Simulation summary

crystal  space group  method  result
lanthanum rhodium zinc antimonide La2Rh3ZnSb4  P-4m2  r2SCAN meta-GGA  electrons per atom (filled shells, Zn 3d) 10; band centre from the Fermi level (filled shells, Zn 3d) -7.99 eV; electrons per atom (filled shells, Sb 5s) 1.5; band centre from the Fermi level (filled shells, Sb 5s) -10.20 eV; electrons per atom (filled shells, Sb 5p) 3.4; band centre from the Fermi level (filled shells, Sb 5p) -3.80 eV
YNiPdIn  F-43m  r2SCAN meta-GGA  electrons per atom (filled shells, In 5s) 1.1; band centre from the Fermi level (filled shells, In 5s) -6.14 eV; electrons per atom (filled shells, In 5p) 2.4; band centre from the Fermi level (filled shells, In 5p) -2.70 eV
calcium actinium uranium oxide Ca2AcUO6  R3  r2SCAN+U  electrons per atom (filled shells, U 5f) 2.5; band centre from the valence band top (filled shells, U 5f) -1.50 eV; electrons per atom (filled shells, O 2p) 4.9; band centre from the valence band top (filled shells, O 2p) -2.69 eV
scandium hafnium niobium nitride Sc2HfNbN4  P2/m  r2SCAN meta-GGA  electrons per atom (filled shells, N 2p) 4.2; band centre from the Fermi level (filled shells, N 2p) -5.07 eV
Mg5Ti intermetallic  Pmma  r2SCAN meta-GGA  electrons per atom (filled shells, Ti 3d) 3.1; band centre from the Fermi level (filled shells, Ti 3d) -1.01 eV
yttrium molybdenum fluoride YMo2F11  Ibam  r2SCAN+U  electrons per atom (filled shells, Y 4d) 0.9; band centre from the valence band top (filled shells, Y 4d) -4.76 eV; electrons per atom (filled shells, Mo 4d) 3.4; band centre from the valence band top (filled shells, Mo 4d) -3.85 eV; electrons per atom (filled shells, F 2p) 5.6; band centre from the valence band top (filled shells, F 2p) -4.00 eV
BaCu8Mg2V6O26  Pm  r2SCAN+U  electrons per atom (filled shells, O 2p) 5.0; band centre from the valence band top (filled shells, O 2p) -2.96 eV
lithium rhenium oxide Li4ReO5  P-1  r2SCAN meta-GGA  electrons per atom (filled shells, Re 5d) 4.1; band centre from the valence band top (filled shells, Re 5d) -6.27 eV; electrons per atom (filled shells, O 2p) 5.1; band centre from the valence band top (filled shells, O 2p) -4.54 eV
Mg8InSn4 intermetallic  Pm-3m  r2SCAN meta-GGA  electrons per atom (filled shells, In 5s) 1.7; band centre from the Fermi level (filled shells, In 5s) -5.47 eV; electrons per atom (filled shells, In 5p) 2.7; band centre from the Fermi level (filled shells, In 5p) -4.09 eV; electrons per atom (filled shells, Sn 5s) 1.7; band centre from the Fermi level (filled shells, Sn 5s) -8.02 eV
Sc3GeN  Pm-3m  r2SCAN meta-GGA  electrons per atom (filled shells, N 2p) 4.2; band centre from the Fermi level (filled shells, N 2p) -4.93 eV
AcTaON2  P1  r2SCAN meta-GGA  electrons per atom (filled shells, Ac 6d) 1.1; band centre from the valence band top (filled shells, Ac 6d) -3.15 eV; electrons per atom (filled shells, Ac 5f) 0.4; band centre from the valence band top (filled shells, Ac 5f) -2.57 eV; electrons per atom (filled shells, Ta 5d) 2.5; band centre from the valence band top (filled shells, Ta 5d) -3.74 eV
Sc5MgCo4 intermetallic  P4/mmm  r2SCAN meta-GGA  electrons per atom (filled shells, Sc 3d) 2.0; band centre from the Fermi level (filled shells, Sc 3d) -1.58 eV; electrons per atom (filled shells, Co 3d) 7.9; band centre from the Fermi level (filled shells, Co 3d) -1.71 eV
Cu2Cr3SbS8  R-3m  r2SCAN meta-GGA  electrons per atom (filled shells, Sb 5p) 2.4; electrons per atom (filled shells, S 3p) 4.7; band centre from the Fermi level (filled shells, S 3p) -3.61 eV
magnesium manganese scandium sulfide MgMnSc4S8  R3m  r2SCAN meta-GGA  electrons per atom (filled shells, Mn 3d) 5.3; band centre from the valence band top (filled shells, Mn 3d) -2.48 eV; electrons per atom (filled shells, Sc 3d) 1.5; electrons per atom (filled shells, S 3p) 5.0; band centre from the valence band top (filled shells, S 3p) -2.74 eV
cesium sodium hafnium selenide CsNaHfSe3  Cmcm  r2SCAN+rVV10  electrons per atom (filled shells, Cs 5p) 6.0; band centre from the valence band top (filled shells, Cs 5p) -7.87 eV; electrons per atom (filled shells, Hf 5d) 2.7; electrons per atom (filled shells, Se 4p) 4.9; band centre from the valence band top (filled shells, Se 4p) -1.62 eV
manganese copper germanide MnCu6Ge2  C2/m  r2SCAN meta-GGA  electrons per atom (filled shells, Mn 3d) 5.6; band centre from the Fermi level (filled shells, Mn 3d) -3.18 eV; electrons per atom (filled shells, Cu 3d) 9.7; band centre from the Fermi level (filled shells, Cu 3d) -3.27 eV; electrons per atom (filled shells, Ge 4s) 1.6; band centre from the Fermi level (filled shells, Ge 4s) -8.89 eV
Cs5IO6  C2/m  r2SCAN meta-GGA  electrons per atom (filled shells, Cs 5p) 5.9; band centre from the valence band top (filled shells, Cs 5p) -8.02 eV; electrons per atom (filled shells, I 5p) 1.5; band centre from the valence band top (filled shells, I 5p) -5.29 eV; electrons per atom (filled shells, O 2p) 5.2; band centre from the valence band top (filled shells, O 2p) -1.59 eV
La2Pd4CuSb3  P-4m2  r2SCAN meta-GGA  electrons per atom (filled shells, Cu 3d) 9.8; band centre from the Fermi level (filled shells, Cu 3d) -2.40 eV; electrons per atom (filled shells, Sb 5s) 1.5; band centre from the Fermi level (filled shells, Sb 5s) -10.10 eV; electrons per atom (filled shells, Sb 5p) 3.5; band centre from the Fermi level (filled shells, Sb 5p) -3.45 eV
SrPd3Ga2 intermetallic  P6/mmm  r2SCAN meta-GGA  electrons per atom (filled shells, Pd 4d) 9.4; band centre from the Fermi level (filled shells, Pd 4d) -3.44 eV; electrons per atom (filled shells, Ga 4s) 1.3; band centre from the Fermi level (filled shells, Ga 4s) -6.89 eV; electrons per atom (filled shells, Ga 4p) 2.3; band centre from the Fermi level (filled shells, Ga 4p) -3.22 eV
Ce6O5N  C2/m  r2SCAN meta-GGA  electrons per atom (filled shells, Ce 5d) 1.7; band centre from the Fermi level (filled shells, Ce 5d) -3.29 eV; electrons per atom (filled shells, Ce 4f) 1.2; band centre from the Fermi level (filled shells, Ce 4f) -0.73 eV; electrons per atom (filled shells, O 2p) 4.7; band centre from the Fermi level (filled shells, O 2p) -5.55 eV
PuP2H8Cl6  Fm-3m  r2SCAN+rVV10  electrons per atom (filled shells, Pu 6d) 2.2; electrons per atom (filled shells, Pu 5f) 5.0; band centre from the valence band top (filled shells, Pu 5f) -0.93 eV; electrons per atom (filled shells, P 3p) 3.1; band centre from the valence band top (filled shells, P 3p) -6.05 eV; electrons per atom (filled shells, H 1s) 0.7
SrMn3(AsO4)3  Imma  r2SCAN+U  electrons per atom (filled shells, O 2p) 5.1; band centre from the valence band top (filled shells, O 2p) -3.89 eV
barium gold aluminum silicide Ba2Au6AlSi  Immm  r2SCAN meta-GGA  electrons per atom (filled shells, Si 3p) 3.3; band centre from the Fermi level (filled shells, Si 3p) -4.12 eV
TaNbWMn intermetallic  P4mm  r2SCAN meta-GGA  electrons per atom (filled shells, Ta 5d) 4.0; band centre from the Fermi level (filled shells, Ta 5d) -2.50 eV; electrons per atom (filled shells, Nb 4d) 4.3; band centre from the Fermi level (filled shells, Nb 4d) -2.43 eV; electrons per atom (filled shells, W 5d) 5.0; band centre from the Fermi level (filled shells, W 5d) -2.30 eV
Cs4Np3O10  I4/mmm  r2SCAN+U  electrons per atom (filled shells, O 2p) 4.7; band centre from the valence band top (filled shells, O 2p) -3.28 eV
tantalum tungsten silicide TaWSi  Pnma  r2SCAN meta-GGA  electrons per atom (filled shells, Ta 5d) 4.1; band centre from the Fermi level (filled shells, Ta 5d) -3.14 eV; electrons per atom (filled shells, W 5d) 5.2; band centre from the Fermi level (filled shells, W 5d) -3.38 eV; electrons per atom (filled shells, Si 3p) 2.9; band centre from the Fermi level (filled shells, Si 3p) -4.67 eV
Ta2Al3 intermetallic  C2/m  r2SCAN meta-GGA  electrons per atom (filled shells, Ta 5d) 4.2; band centre from the Fermi level (filled shells, Ta 5d) -2.07 eV; electrons per atom (filled shells, Al 3p) 2.2; band centre from the Fermi level (filled shells, Al 3p) -3.54 eV
PuRhGa intermetallic  P-62m  r2SCAN meta-GGA  electrons per atom (filled shells, Ga 4s) 1.0; band centre from the Fermi level (filled shells, Ga 4s) -6.52 eV; electrons per atom (filled shells, Ga 4p) 1.8; band centre from the Fermi level (filled shells, Ga 4p) -2.74 eV
cesium technetium fluoride Cs2TcF6  P-3m1  r2SCAN meta-GGA  electrons per atom (filled shells, Cs 5p) 6.0; band centre from the valence band top (filled shells, Cs 5p) -6.54 eV; electrons per atom (filled shells, Tc 4d) 4.5; band centre from the valence band top (filled shells, Tc 4d) -3.14 eV; electrons per atom (filled shells, F 2p) 5.6; band centre from the valence band top (filled shells, F 2p) -3.85 eV
iron platinum gallium oxide FePtGaO6  P-31c  r2SCAN+U  electrons per atom (filled shells, Fe 3d) 5.6; band centre from the valence band top (filled shells, Fe 3d) -6.00 eV; electrons per atom (filled shells, Pt 5d) 7.2; band centre from the valence band top (filled shells, Pt 5d) -4.77 eV; electrons per atom (filled shells, Ga 4s) 0.5; band centre from the valence band top (filled shells, Ga 4s) -5.89 eV
MnSb4S7  C2/m  r2SCAN+rVV10  electrons per atom (filled shells, Mn 3d) 5.3; band centre from the valence band top (filled shells, Mn 3d) -3.05 eV; electrons per atom (filled shells, Sb 5s) 1.9; band centre from the valence band top (filled shells, Sb 5s) -8.55 eV; electrons per atom (filled shells, Sb 5p) 2.3; electrons per atom (filled shells, S 3p) 4.7
Ba3PdIn intermetallic  C2/m  r2SCAN meta-GGA  electrons per atom (filled shells, Ba 5p) 6.0; band centre from the Fermi level (filled shells, Ba 5p) -14.24 eV; electrons per atom (filled shells, Pd 4d) 9.7; band centre from the Fermi level (filled shells, Pd 4d) -2.60 eV; electrons per atom (filled shells, In 5s) 1.7; band centre from the Fermi level (filled shells, In 5s) -4.92 eV